DFT results

compound; space group; case; method; result
monoclinic Pb4S3Te; Pm; point defect Bi_{Pb} (site 1 of 4), 1 of 16 replaced; HSE06; "computed widest DOS gap near the Fermi level EF 0.540 eV; computed HOMO-LUMO energy gap ΔEHL 0.000 eV"
monoclinic C10H12N4O5S2Zn; C2/c; -; HSE06; "computed lowest direct bandgap 4.55 eV; computed electronic band gap Eg with SOC included 4.52 eV"